DFT results

LAK predicts that La<sub>2</sub>ScBiO<sub>6</sub> [Fm-3m, cubic] has a volume of the conventional unit cell of 633.3 Å³, a number of atoms in the cell of 40 and a volume per atom of 15.83 Å³. r2SCAN gives KInMo<sub>3</sub>O<sub>8</sub> [P6<sub>3</sub>mc, hexagonal] a unit cell volume of 418.1 Å³ and a number of formula units Z of 2. r2SCAN gives Zn<sub>2</sub>InSb<sub>2</sub> [P-3m1, trigonal] a cell volume V (5 atoms) of 125.1 Å³ and a volume per atom of 25.02 Å³. PBEsol gives BiPO<sub>4</sub> [Cmcm, orthorhombic] a volume of the unit cell of 319.2 Å³ and a number of atoms in the cell of 24.